Simulation summary

the cesium terbium cadmium telluride CsTbCdTe3 (Cmcm) was studied in r2SCAN+rVV10, where its mean on-site interatomic force constant (IFC) for Cs equals 24 N/m, its mean on-site interatomic force constant (IFC) for Tb equals 85 N/m, its mean on-site interatomic force constant (IFC) for Cd equals 82 N/m and its mean on-site interatomic force constant (IFC) for Te equals 82 N/m. the barium yttrium osmium oxide Ba2YOsO6 (Fm-3m) was studied in DFT-r2SCAN, where its mean on-site interatomic force constant (IFC) for Ba equals 85 N/m, its mean on-site interatomic force constant (IFC) for Y equals 263 N/m, its mean on-site interatomic force constant (IFC) for Os equals 636 N/m and its mean on-site interatomic force constant (IFC) for O equals 179 N/m. the lanthanum manganese gallium oxide LaMn3Ga4O12 (Im-3) was studied in r2SCAN+U, where its mean on-site interatomic force constant (IFC) for La equals 207 N/m, its mean on-site interatomic force constant (IFC) for Mn equals 307 N/m, its mean on-site interatomic force constant (IFC) for Ga equals 266 N/m and its mean on-site interatomic force constant (IFC) for O equals 218 N/m. the erbium cadmium sulfide Er2CdS4 (Fd-3m) was studied in DFT-r2SCAN, where its mean on-site interatomic force constant (IFC) for Er equals 145 N/m, its mean on-site interatomic force constant (IFC) for Cd equals 80 N/m and its mean on-site interatomic force constant (IFC) for S equals 114 N/m. Within DFT-r2SCAN, the cerium titanium oxide CeTi2O6 (C2/c) is found to have a mean on-site interatomic force constant (IFC) for Ce of 204 N/m, a mean on-site interatomic force constant (IFC) for Ti of 327 N/m and a mean on-site interatomic force constant (IFC) for O of 187 N/m. Within DFT-r2SCAN, NbP (niobium monophosphide) (P-6m2) is found to have a mean on-site interatomic force constant (IFC) for Nb of 275 N/m and a mean on-site interatomic force constant (IFC) for P of 206 N/m. Within DFT-r2SCAN, BaCr2S4 (Pmmn) is found to have a mean on-site interatomic force constant (IFC) for Ba of 75 N/m, a mean on-site interatomic force constant (IFC) for Cr of 185 N/m and a mean on-site interatomic force constant (IFC) for S of 128 N/m. Within DFT-r2SCAN, the zirconium platinum indium antimonide Zr2Pt2InSb (I-42d) is found to have a mean on-site interatomic force constant (IFC) for Zr of 183 N/m, a mean on-site interatomic force constant (IFC) for Pt of 179 N/m, a mean on-site interatomic force constant (IFC) for In of 147 N/m and a mean on-site interatomic force constant (IFC) for Sb of 165 N/m.